First-principles data

At the HSE06 level, TiNbSnC (P-3m1, #164) shows a calculated electronic band gap of 0.00 eV.